{"formula": "trigonal ZnMg2P2", "sg": "No. 156", "xc": "ensemble Monte Carlo (on r2SCAN's valleys corrected by HSE06)", "remark": "with couplings borrowed from higher states", "average electron velocity over the first 50 nm at 100 kV/cm [10⁷ cm/s]": 1.10, "electron drift velocity at 100 kV/cm [10⁷ cm/s]": 1.12}